Calculated properties

DFT-r2SCAN run on monoclinic Cs2BaCd2Se4 [C2/m, monoclinic], +3.6% [100] uniaxial strain finished: longest Ba bond length in the first coordination shell = 3.928 Å, average lateral strain = -0.567 %
r²SCAN+U run on mullite-type GdMn2O5 finished: heat of formation = -2.64 eV atom⁻¹
r²SCAN+D3(BJ) run on rhombohedral ordered Sb2S1.5Se0.5Te [R3m, rhombohedral], sheared by +3.6% between the [11-20] and [1-100] axes finished: lowest zone-center optical phonon frequency (negative if imaginary) = 14.67 cm^-1
r²SCAN+U run on monoclinic CaLaCrTiO6 [Pc, monoclinic], T = 600 K finished: frequency at which the normalised accumulated lattice thermal conductivity reaches 50% = 63 cm^-1, frequency at which the normalised accumulated lattice thermal conductivity reaches 90% = 314 cm^-1
r²SCAN+rVV10 run on monoclinic Tl3CeI7 [Cm, monoclinic] finished: number of electrons in occupied 6s states per Tl atom = 2.0, thallium 6s band centre (filled states only, valence band top at zero) = -4.18 eV, number of electrons in occupied 6p states per Tl atom = 1.0, number of electrons in occupied 5d states per Ce atom = 2.0, number of electrons in occupied 4f states per Ce atom = 1.1, cerium 4f band centre (filled states only, valence band top at zero) = -1.02 eV
DFT-r2SCAN run on tetragonal Zr4ZnSi [P4/mcc, tetragonal] finished: ωp = 3.25 eV, Fermi-surface rms average of vF = 2.80 ×10⁵ m/s, bulk resistivity × electron mean free path = 14.4 ×10⁻¹⁶ Ω m², ħω_p,min = 2.88 eV, Drude plasma energy (maximum over directions) = 3.89 eV, ρλ product along the best axis = 10.9 ×10⁻¹⁶ Ω m²
DFT-r2SCAN run on cubic ordered Sn0.5Ge0.5F3 [Fm-3m, cubic] finished: B/G ratio = 3.76, vl = 4.79 km/s, shear sound velocity = 2.12 km/s, average elastic wave velocity vm = 2.39 km/s, characteristic Debye temperature Θ = 270 K, minimum lattice thermal conductivity κ_min = 0.72 W/mK
GFN1-xTB (tight binding) run on wurtzite SiGe [P63mc], at 2 GPa finished: lowest zone-center optical phonon frequency (negative if imaginary) = 58.58 cm^-1
r²SCAN+rVV10 run on orthorhombic SrCaZnSbP [Cmc21, orthorhombic] finished: band gap pressure coefficient = -33.1 meV/GPa, calculated derivative of the band gap with respect to ln V = 1.44 eV, calculated direct-gap volume deformation potential aV = 1.54 eV, bulk modulus (K) = 43.6 GPa
r²SCAN + SOC run on triclinic AgBi3O2(PO4)2 [P1, triclinic], holes finished: thermoelectric power at 600 K and a carrier density of 1e+18 cm⁻³ = 745 uV/K, thermoelectric power at 600 K and a carrier density of 1e+19 cm⁻³ = 547 uV/K, thermoelectric power at 600 K and a carrier density of 1e+20 cm⁻³ = 349 uV/K, thermoelectric power at 600 K and a carrier density of 1e+21 cm⁻³ = 152 uV/K
DFT-r2SCAN run on monoclinic Ba2CaSn2 [C2/m, monoclinic] finished: DOS at EF = 0.078 per eV per atom
DFT-r2SCAN run on ReCoB [Pnma] finished: density = 14.50 g/cc, E_coh = 6.30 eV atom⁻¹, DOS at the Fermi level = 0.61 per eV per atom
r²SCAN+D4 run on hexagonal BaCdOPo [P63mc, hexagonal] finished: electron effective mass = 0.13 mₑ
DFT-r2SCAN run on cubic Ti6Mn23 [Fm-3m, cubic] finished: heat of formation = -0.01 eV atom⁻¹
DFT-PBEsol run on rhombohedral Ca3MgC4N8 [R-3m, rhombohedral] finished: mean high-frequency relative permittivity = 3.458, average κL at room temperature = 8.580 W/mK, phonon thermal conductivity perpendicular to the c-axis at room temperature = 8.178 W/mK, c-axis lattice thermal conductivity at room temperature = 9.383 W/mK, isotropic average of the lattice thermal conductivity tensor at room temperature in the absence of isotopic disorder = 8.647 W/mK, long-wavelength refractive index n∞ averaged over polarisation directions = 1.860
DFT-r2SCAN run on rhombohedral YMg2CuAu4 [R-3m, rhombohedral] finished: average Bader volume per Y atom = 15.5 Å^3, average Bader volume per Mg atom = 5.8 Å^3, average Bader volume per Cu atom = 12.4 Å^3, average Bader volume per Au atom = 27.3 Å^3
DFT-r2SCAN run on marcasite chromium diantimonide finished: DOS at EF = 0.24 per eV per atom
r²SCAN+rVV10 run on SrMg2Bi2 [I4/mmm] finished: dNN(Mg–Bi) = 2.94 Å, dNN(Sr–Bi) = 3.70 Å
DFT-r2SCAN run on tetragonal WCr2Ni9 [P4/mmm, tetragonal] finished: log-log slope of magnetic moment versus volume = 0.76, bulk modulus (K) = 211 GPa
r²SCAN+rVV10 run on tetragonal Y5GaTe4 [I4/m, tetragonal] finished: net spin moment = 0.00 Bohr magnetons per atom
TM run on CoNi4 [I4/m] finished: net spin moment = 0.87 Bohr magnetons per atom
r²SCAN+U run on monoclinic Cs4U3Si4O17 [Cm, monoclinic] finished: magnetisation μ0M = 0.093 T
DFT-r2SCAN run on wurtz-kesterite Li2ZnGeSe4, T = 600 K finished: a-axis phonon thermal conductivity κph = 2.1 W/mK, lattice thermal conductivity κl in the b direction = 2.0 W/mK, κ_lat (c axis) = 2.0 W/mK
r²SCAN+rVV10 run on monoclinic BaGeSiS4 [P21/m, monoclinic] finished: vibrational free energy F_vib at T = 50 K = 41 meV/atom, vibrational free energy F_vib at T = 100 K = 37 meV/atom, vibrational free energy F_vib at T = 200 K = 19 meV/atom, vibrational free energy F_vib at T = 298 K = -8 meV/atom, vibrational free energy F_vib at T = 600 K = -134 meV/atom, vibrational free energy F_vib at T = 1000 K = -358 meV/atom